Calculated properties

Crystal  Space group  Functional  Maximum magnetic moment on an individual atom [μB]  Spontaneous magnetization [T]  Unsigned degree of spin polarisation at EF [%]  E(lowest non-FM order) − E(FM) [meV per magnetic atom]
Fe8Co  I4/mmm  DFT (r2SCAN)  2.87  2.56  66  215